Calculated properties

According to r2SCAN+U, BaSrCu₂O₄ [Amm2, #38] has an average Bader volume of Ba of 22.6 Å^3, an average Bader volume of Sr of 17.5 Å^3, an average Bader volume of Cu of 12.8 Å^3 and an average Bader volume of O of 14.5 Å^3.
According to r²SCAN, Zr₄MoCu₃ [P4/mmm, #123] has an average Bader volume of Zr of 15.6 Å^3, an average Bader volume of Mo of 21.8 Å^3 and an average Bader volume of Cu of 19.1 Å^3.
According to r2SCAN+rVV10, C14H13NO7 [P21] has an average Bader volume of C of 8.9 Å^3, an average Bader volume of H of 6.0 Å^3, an average Bader volume of O of 16.3 Å^3 and an average Bader volume of N of 7.7 Å^3.
According to r²SCAN, CaVMnP2 [I-4m2] has an average Bader volume of Ca of 14.0 Å^3, an average Bader volume of V of 11.2 Å^3, an average Bader volume of Mn of 12.6 Å^3 and an average Bader volume of P of 25.3 Å^3.
At the r²SCAN level, LaNiZn₁₁ [C2/m, #12] shows an average Bader volume of La of 21.4 Å^3, an average Bader volume of Ni of 13.8 Å^3 and an average Bader volume of Zn of 14.9 Å^3.
According to r²SCAN, Sc₃Ni₂Ir [P4/mmm, #123] has an average Bader volume of Sc of 10.4 Å^3, an average Bader volume of Ni of 20.1 Å^3 and an average Bader volume of Ir of 24.4 Å^3.
According to r²SCAN, Ca2GaIrO6 [P21/c] has an average Bader volume of Ca of 11.1 Å^3, an average Bader volume of Ga of 6.8 Å^3, an average Bader volume of Ir of 11.2 Å^3 and an average Bader volume of O of 12.0 Å^3.
At the r2SCAN+rVV10 level, GeTe₂ [C2/c, #15] shows an average Bader volume of Ge of 19.3 Å^3 and an average Bader volume of Te of 42.8 Å^3.
According to r²SCAN, RhPdGe [F4̄3m, #216] has an average Bader volume of Rh of 17.7 Å^3, an average Bader volume of Pd of 17.3 Å^3 and an average Bader volume of Ge of 12.4 Å^3.
According to r²SCAN, Pd₄Au₅Zn [P4/mmm, #123] has an average Bader volume of Pd of 15.2 Å^3, an average Bader volume of Au of 17.8 Å^3 and an average Bader volume of Zn of 10.8 Å^3.
According to r²SCAN, CaAg2In4 [Pnma] has an average Bader volume of Ca of 15.1 Å^3, an average Bader volume of Ag of 23.6 Å^3 and an average Bader volume of In of 25.7 Å^3.
At the r²SCAN level, La2Pd2Au [P4/mbm] shows an average Bader volume of La of 21.6 Å^3, an average Bader volume of Pd of 23.1 Å^3 and an average Bader volume of Au of 29.3 Å^3.
At the r²SCAN level, Ca2FeH6 [Fm-3m] shows an average Bader volume of Ca of 12.7 Å^3, an average Bader volume of Fe of 11.1 Å^3 and an average Bader volume of H of 8.1 Å^3.
At the r²SCAN level, YPd₆O₈ [Fm3̄m, #225] shows an average Bader volume of Y of 11.7 Å^3, an average Bader volume of Pd of 19.8 Å^3 and an average Bader volume of O of 10.7 Å^3.
According to r2SCAN+rVV10, TeO₃ [C2/m, #12] has an average Bader volume of Te of 8.8 Å^3 and an average Bader volume of O of 15.1 Å^3.
According to r²SCAN, NiCu [P6₃/mmc, #194] has an average Bader volume of Ni of 11.1 Å^3 and an average Bader volume of Cu of 10.7 Å^3.
At the r²SCAN level, CaLa₃Cu₄ [P4/mmm, #123] shows an average Bader volume of Ca of 14.9 Å^3, an average Bader volume of La of 24.2 Å^3 and an average Bader volume of Cu of 25.6 Å^3.
According to r2SCAN+rVV10, Nb₂PdSe₂S₄ [C2/m, #12] has an average Bader volume of Pd of 17.2 Å^3, an average Bader volume of Nb of 12.2 Å^3, an average Bader volume of Se of 25.1 Å^3 and an average Bader volume of S of 22.7 Å^3.
According to r²SCAN, Mg₄Au₅Zn [P4/mmm, #123] has an average Bader volume of Mg of 5.6 Å^3, an average Bader volume of Au of 27.3 Å^3 and an average Bader volume of Zn of 12.0 Å^3.
At the r2SCAN+U level, Na₂SrUF₈ [I4̄m2, #119] shows an average Bader volume of Na of 8.5 Å^3, an average Bader volume of Sr of 15.9 Å^3, an average Bader volume of U of 16.2 Å^3 and an average Bader volume of F of 15.4 Å^3.
According to r²SCAN, Ba₂Rh₃AuSn₄ [P4̄m2, #115] has an average Bader volume of Ba of 25.5 Å^3, an average Bader volume of Rh of 24.1 Å^3, an average Bader volume of Au of 25.3 Å^3 and an average Bader volume of Sn of 23.0 Å^3.
At the r2SCAN+rVV10 level, C₄H₁₂N₂O₁₃Si₆ [C2/c, #15] shows an average Bader volume of N of 10.8 Å^3, an average Bader volume of H of 4.6 Å^3, an average Bader volume of Si of 2.7 Å^3, an average Bader volume of C of 7.8 Å^3 and an average Bader volume of O of 17.9 Å^3.
At the r²SCAN level, Mg5CuAg6 [Immm] shows an average Bader volume of Mg of 6.2 Å^3, an average Bader volume of Cu of 14.3 Å^3 and an average Bader volume of Ag of 27.1 Å^3.
At the r²SCAN level, Al(TeO3)F [P21/c] shows an average Bader volume of Al of 3.2 Å^3, an average Bader volume of Te of 16.1 Å^3, an average Bader volume of O of 13.9 Å^3 and an average Bader volume of F of 12.0 Å^3.
At the r²SCAN level, ScZr₂Fe [Imm2, #44] shows an average Bader volume of Sc of 13.0 Å^3, an average Bader volume of Zr of 21.1 Å^3 and an average Bader volume of Fe of 24.2 Å^3.
According to r²SCAN, Ba₂In₄Ga₃Al [P4̄m2, #115] has an average Bader volume of Ba of 28.3 Å^3, an average Bader volume of In of 28.2 Å^3, an average Bader volume of Ga of 24.5 Å^3 and an average Bader volume of Al of 20.5 Å^3.
According to r²SCAN, ZrPdCuIn [F4̄3m, #216] has an average Bader volume of Zr of 14.1 Å^3, an average Bader volume of Pd of 20.4 Å^3, an average Bader volume of Cu of 15.6 Å^3 and an average Bader volume of In of 18.3 Å^3.
According to r²SCAN, Sr₃Ga₃SbSi₂O₁₄ [P321, #150] has an average Bader volume of Sr of 17.2 Å^3, an average Bader volume of Ga of 8.1 Å^3, an average Bader volume of Sb of 8.7 Å^3, an average Bader volume of Si of 2.9 Å^3 and an average Bader volume of O of 15.2 Å^3.
According to r2SCAN+U+rVV10, WO₃N₂H₄ [P3₂21, #154] has an average Bader volume of W of 9.4 Å^3, an average Bader volume of O of 15.2 Å^3, an average Bader volume of N of 11.0 Å^3 and an average Bader volume of H of 2.7 Å^3.
At the r²SCAN level, Co8Cu [I4/mmm] shows an average Bader volume of Co of 10.9 Å^3 and an average Bader volume of Cu of 11.1 Å^3.
According to r²SCAN, VCrGa [C2/m, #12] has an average Bader volume of V of 11.7 Å^3, an average Bader volume of Cr of 13.2 Å^3 and an average Bader volume of Ga of 15.3 Å^3.
At the r2SCAN+rVV10 level, Rb₂Y₂UTe₆ [C2/m, #12] shows an average Bader volume of Rb of 30.5 Å^3, an average Bader volume of Y of 16.5 Å^3, an average Bader volume of U of 22.7 Å^3 and an average Bader volume of Te of 50.3 Å^3.